{"compound": "Sr5In2", "space_group": "Ibam", "method": "r2SCAN meta-GGA", "conventional cell volume [Å³]": 1131, "number of formula units Z": 4}
{"compound": "Ag7Al", "space_group": "Pmmm, No. 47", "method": "PET-OMAD-S (machine-learned potential)", "conventional cell volume [Å³]": 131.6, "number of atoms in the cell": 8}
{"compound": "RbKZrCl6", "space_group": "I-4, No. 82", "method": "WC", "conventional cell volume (Z = 2) [Å³]": 523.0, "volume per atom [Å³]": 29.06}
{"compound": "Ca2MgSe3", "space_group": "P-3m1", "method": "PET-OMAD-S (machine-learned potential)", "conventional cell volume [Å³]": 140.9, "number of atoms in the cell": 6}
{"compound": "In4BAsSb4", "space_group": "R-3m, No. 166", "method": "PET-OMAD-S (machine-learned potential)", "conventional cell volume (hexagonal axes, Z = 3) [Å³]": 717.5, "volume per atom [Å³]": 23.92}
{"compound": "Li3Ba2SrP3", "space_group": "R32", "method": "PET-OMat-S+D3(BJ) (machine-learned potential)", "conventional cell volume (hexagonal axes) [Å³]": 635.4, "number of formula units Z": 3}
{"compound": "HfS2", "space_group": "P2_1/c, No. 14", "method": "PET-MAD-S 1.6 (machine-learned potential)", "conventional cell volume (12 atoms) [Å³]": 243.9}
{"compound": "Mg4Zn2CdO7", "space_group": "C2/m, No. 12", "method": "DFT (PBE)", "conventional cell volume [Å³]": 291.9, "number of formula units Z": 2}
{"compound": "HfTaNiSi3", "space_group": "Amm2, No. 38", "method": "vdW-DF3-opt2", "conventional cell volume [Å³]": 182.6, "number of atoms in the cell": 12}
{"compound": "LiNb2O5", "space_group": "Cc, No. 9", "method": "r2SCAN meta-GGA", "conventional cell volume (Z = 4) [Å³]": 365.4}
{"compound": "MoP", "space_group": "P6_3/mmc, No. 194", "method": "r2SCAN meta-GGA", "conventional cell volume (4 atoms) [Å³]": 57.85}
{"compound": "Ba2Co3O5", "space_group": "Immm, No. 71", "method": "r2SCAN meta-GGA", "conventional cell volume [Å³]": 275.9, "number of atoms in the cell": 20}
{"compound": "Fe2O3", "space_group": "R-3c, No. 167", "method": "SevenNet-0 (machine-learned potential)", "conventional cell volume (hexagonal axes) [Å³]": 320.1, "number of formula units Z": 6}
{"compound": "BaTiN2", "space_group": "I-42d, No. 122", "method": "SOGGA", "conventional cell volume [Å³]": 262.9, "number of formula units Z": 4}
{"compound": "Cr5O12", "space_group": "R-3, No. 148", "method": "r²SCAN+U", "conventional cell volume (hexagonal axes, 102 atoms) [Å³]": 1491}
{"compound": "ScPbSe3", "space_group": "Cmc2_1, No. 36", "method": "r²SCAN+rVV10", "conventional cell volume (20 atoms) [Å³]": 537.4, "volume per atom [Å³]": 26.87}
{"compound": "MgTiRhPt", "space_group": "P-42m, No. 111", "method": "HSE06 hybrid DFT", "conventional cell volume [Å³]": 240.2, "number of formula units Z": 4}
{"compound": "TiVCo2Si2", "space_group": "P2_1/m, No. 11", "method": "PET-OMat-S (machine-learned potential)", "conventional cell volume [Å³]": 150.4, "number of atoms in the cell": 12}
{"compound": "Ni3Pd13Te2", "space_group": "P321, No. 150", "method": "r2SCAN meta-GGA", "conventional cell volume (18 atoms) [Å³]": 273.1}
{"compound": "Sr3Ni2O5", "space_group": "Immm, No. 71", "method": "DFT (PBE)", "conventional cell volume (Z = 2) [Å³]": 278.8, "volume per atom [Å³]": 13.94}
{"compound": "EuGe2-type BaSi2", "method": "DFT-LDA", "conventional cell volume [Å³]": 71.96, "number of atoms in the cell": 3}
{"compound": "MgCdZnSe3", "space_group": "P3m1, No. 156", "method": "DFT (PBEsol)", "conventional cell volume (6 atoms) [Å³]": 152.9, "volume per atom [Å³]": 25.49}
{"compound": "cubic perovskite BaZrO3", "method": "RPBE", "conventional cell volume [Å³]": 77.35, "number of formula units Z": 1}
{"compound": "K2Hf(BO3)2", "space_group": "P-3m1, No. 164", "method": "r2SCAN meta-GGA", "conventional cell volume [Å³]": 152.6, "number of atoms in the cell": 11}
{"compound": "TaSi5C6", "space_group": "P3m1, No. 156", "method": "DFT (PBEsol)", "conventional cell volume (12 atoms) [Å³]": 131.4}
{"compound": "Ag3CdIn", "space_group": "P2_1/m, No. 11", "method": "r2SCAN meta-GGA", "conventional cell volume (10 atoms) [Å³]": 189.0, "volume per atom [Å³]": 18.90}
{"compound": "BaScAs", "space_group": "P4/nmm", "method": "DFT (PBEsol)", "conventional cell volume (6 atoms) [Å³]": 190.8}
{"compound": "bcc Ge", "method": "DFT (PBEsol)", "conventional cell volume (2 atoms) [Å³]": 36.60}
{"compound": "BiSeCl", "space_group": "P63mc", "method": "r²SCAN+D3(BJ)", "conventional cell volume [Å³]": 178.7, "number of atoms in the cell": 6}
{"compound": "Ti3C", "space_group": "Immm", "method": "HSEsol", "conventional cell volume [Å³]": 112.6, "number of atoms in the cell": 8, "volume per atom [Å³]": 14.08}
{"compound": "ordered ZnS0.5Se0.5", "space_group": "P3m1, No. 156", "method": "SevenNet-l3i5 (machine-learned potential)", "conventional cell volume (8 atoms) [Å³]": 175.8}
{"compound": "InGa2AlSe6", "space_group": "Cm, No. 8", "method": "DFT (PBEsol)", "conventional cell volume (20 atoms) [Å³]": 469.8, "volume per atom [Å³]": 23.49}